Calculated properties

| Compound | Method | Volume of the unit cell (Z = 4) [Å³] | Volume per atom [Å³] |
|---|---|---|---|
| rock-salt gallium arsenide | GGA-PBEsol | 149.4 | 18.67 |